Computed values

K5As4 [C2] by r2SCAN+rVV10 → unit cell volume 1306 Å³, number of atoms in the cell 36, volume per atom 36.28 Å³
CdHgTe2 [R3m] by r²SCAN → unit cell volume (hexagonal axes) 424.5 Å³, number of formula units Z 3
Si2GeN4 [Imma] by PET-MAD-S 1.6 (machine-learned potential) → unit cell volume (28 atoms) 245.4 Å³, volume per atom 8.763 Å³
PbB2O3F2 [Iba2] by r2SCAN+rVV10 → unit cell volume (32 atoms) 337.3 Å³
Ti4Ag5Au [Amm2] by MACE-MPA-0 (machine-learned potential) → unit cell volume (20 atoms) 349.0 Å³, volume per atom 17.45 Å³
MgZn5O6 [P3m1] by PET-OMat-S+D3(BJ) (machine-learned potential) → unit cell volume 145.1 Å³, number of formula units Z 1
fluorite-type nickel disilicide by PBE → unit cell volume 162.0 Å³, number of atoms in the cell 12
ordered MgZr0.5Ti0.5 [P4mm] by HSE06 → unit cell volume (4 atoms) 85.52 Å³
double perovskite barium zinc tungstate by PBEsol → unit cell volume (Z = 4) 527.6 Å³
InAl3N2As2 [P3m1] by vdW-DF2 → unit cell volume (8 atoms) 152.8 Å³
orthorhombic GeS [Pnma] by PET-OMat (a learned potential that was trained on PBE), at its own relaxed structure and not DFT's → unit cell volume 178.2 Å³, number of atoms in the cell 8
TiCo2Pt [P4/mmm] by PBEsol → unit cell volume 49.54 Å³, number of formula units Z 1, volume per atom 12.39 Å³
In2Ga3Sb5 [Imm2] by PET-OMat-S (machine-learned potential) → unit cell volume (20 atoms) 650.6 Å³, volume per atom 32.53 Å³
MgTiZn6 [P4/mmm] by PET-OMat-S (machine-learned potential) → unit cell volume 125.8 Å³, number of atoms in the cell 8, volume per atom 15.73 Å³
RuCo3Ni2 [P3m1] by r²SCAN → unit cell volume (Z = 1) 67.89 Å³
LaAg4Al2 [I4/mmm] by BEEF-vdW → unit cell volume 282.2 Å³, number of atoms in the cell 14
TlSe-type thallium indium ditelluride by PET-OMat-S (machine-learned potential) → unit cell volume (Z = 4) 558.6 Å³
Zn4InScO7 [P63/mmc] by SevenNet-0 (machine-learned potential) → unit cell volume 333.8 Å³, number of atoms in the cell 26
copper indium telluride (CuInTe2) [Pmn21] by PBEsol → unit cell volume (Z = 2) 237.7 Å³
CaBiSeS [R3m] by mBEEF → unit cell volume (hexagonal axes, 12 atoms) 319.7 Å³
ZrCuAg2 [I4/mmm] by BEEF-vdW → unit cell volume 143.9 Å³, number of atoms in the cell 8
RhAl3 [P63/mmc] by PBEsol → unit cell volume (8 atoms) 121.0 Å³
CuGa2GeN4 [P-6m2] by PBEsol → unit cell volume 87.08 Å³, number of formula units Z 1, volume per atom 10.88 Å³
TaRhCuNi3 [R3m] by PET-OMat-S (machine-learned potential) → unit cell volume (hexagonal axes) 222.5 Å³, number of formula units Z 3, volume per atom 12.36 Å³